{"formula": "orthorhombic Ba2ZnBi2", "sg": "Ibam, no. 72", "xc": "r²SCAN+SOC", "remark": "The undoped crystal's own electrons and holes change the coefficient by 10 μV/K or more up to 10²⁰ per cm³ at 300 K, up to 10²⁰ at 600 K and up to 10²⁰ at 900 K, and the second set's often at heavier doping and lower temperature too. Those values hang on the overlap, and on giving electrons and holes the same relaxation time. r2SCAN can close a real gap. HSE06 gives these bands no gap", "undoped conductivity over relaxation time (a, 300 K) [×10¹⁸ per Ω m s]": 5.6, "undoped conductivity over relaxation time (a, 600 K) [×10¹⁸ per Ω m s]": 8.2, "undoped conductivity over relaxation time (a, 900 K) [×10¹⁸ per Ω m s]": 12, "undoped conductivity over relaxation time (b, 300 K) [×10¹⁸ per Ω m s]": 8.2, "undoped conductivity over relaxation time (b, 600 K) [×10¹⁸ per Ω m s]": 11, "undoped conductivity over relaxation time (b, 900 K) [×10¹⁸ per Ω m s]": 14}
{"formula": "monoclinic VNi8B2", "sg": "C2/m, no. 12", "xc": "r²SCAN", "resistivity times mean free path along worst axis [×10⁻¹⁶ Ω m²]": 16.6}
{"formula": "tetragonal Ag12Zn3Ga", "sg": "P4/mmm, no. 123", "xc": "r²SCAN", "states at the Fermi level per eV per atom of its element (Ag 4d)": 0.044, "states at the Fermi level per eV per atom of its element (Zn 3d)": 0.004, "states at the Fermi level per eV per atom of its element (Ga 4s)": 0.095, "states at the Fermi level per eV per atom of its element (Ga 4p)": 0.62}
{"formula": "cubic Ti3InN", "sg": "Pm-3m, no. 221", "case": "uniaxially strained by +1.5% along [001]", "xc": "MACE-MPA-0 (machine-learned potential)", "lowest optical phonon at the zone centre (negative if imaginary) [cm⁻¹]": 125.2}
{"formula": "F-43m CuBr(100) on a F-43m AlAs(100) substrate, fit 2", "xc": "r²SCAN+rVV10 with HSE06 band edges", "remark": "not checked against measurements", "valence offset (film less substrate) [eV]": 0.34, "conduction offset (film less substrate) [eV]": 0.55}
{"formula": "I41/amd Sn(101) on C2/m NbAs2(10-1)", "xc": "r²SCAN+rVV10", "work of separation [J/m²]": 1.06, "shortest distance across [Å]": 2.70, "contact potential [eV]": -1.03}
{"formula": "rhombohedral Cd4Te3Se", "sg": "R3m, no. 160", "case": "V_Cd, Wyckoff position 3a (0, 0, 0.49)", "xc": "r²SCAN+rVV10 with HSE06 band edges", "transition level above valence band (0/-1) [eV]": 0.31, "transition level below conduction band (0/-1) [eV]": 0.88, "transition level above valence band (-1/-2) [eV]": 0.47, "transition level below conduction band (-1/-2) [eV]": 0.72}
{"formula": "Fm-3m LaH2(110)/P-3m1 Ho2O2Se(0001) interface", "xc": "r²SCAN+rVV10 with HSE06 band edges", "remark": "this method failed a lab check: a barrier's change between two metals on one substrate; 4f levels left out", "electron barrier [eV]": 0.60, "hole barrier [eV]": 2.36}
{"formula": "cubic Ta6MnIn", "sg": "Pm-3, no. 200", "xc": "r²SCAN", "site moments (Ta) [μB]": -0.21, "site moments (Mn) [μB]": 3.22}
{"formula": "BN/MoS2 vdW heterojunction", "xc": "HSE06 with r²SCAN's spin-orbit shift", "calculated lower sheet's gap [eV]": 2.07, "calculated upper sheet's gap [eV]": 5.65}
{"formula": "triclinic AuPS4", "sg": "P-1, no. 2", "xc": "r²SCAN+rVV10", "highest phonon frequency [cm-1]": 619, "highest longitudinal phonon frequency at gamma [cm-1]": 619, "mean phonon frequency [cm-1]": 257, "Debye temperature of the mean phonon frequency [K]": 493, "widest phonon gap [cm-1]": 115, "zero point energy [meV/atom]": 47.8}
{"formula": "orthorhombic Ni3Sc12N12H2", "sg": "Immm, no. 71", "xc": "Meep, on r²SCAN", "wire-grid extinction ratio at 193 nm [dB]": 32.5, "wire-grid transmittance at 193 nm [%]": 27}